[r²SCAN] O12PaRb2W3 (R-3m): absorption of a small sphere in water (400 to 700 nm) = 0.39 μm²/μm³, absorption of a small sphere in water (700 to 1350 nm) = 1.4 μm²/μm³
[r²SCAN] AgO3Pt (R-3): unscreened plasma energy of free electrons = 1.76 eV, least unscreened plasma energy over polarisations = 1.36 eV, sunlight absorbed by an opaque piece = 67 %, daylight through a 10 nm film = 74 %, width of hyperbolic range = 0.00 eV, mean interband ε2 from 800 to 2500 nm = 12
[r²SCAN] Ba4Cu5LiO14Y2 (Fmm2): magnetic moment = 0.00 μB per atom
[r²SCAN] AsBe2P3Si2 (C2): electrons per atom (filled shells, Si 3p) = 2.4, electrons per atom (filled shells, As 4s) = 1.4, band centre from the valence band top (filled shells, As 4s) = -11.00 eV, electrons per atom (filled shells, As 4p) = 3.6, band centre from the valence band top (filled shells, As 4p) = -3.00 eV, electrons per atom (filled shells, P 3p) = 3.7